DFT results

AuCu3-type Tl3Y in Pm-3m; MACE-MPA-0 (machine-learned potential); cell volume 109.1 Å³; number of formula units Z 1
CuMo5 in P4/mmm; PBEsol; cell volume (Z = 1) 88.33 Å³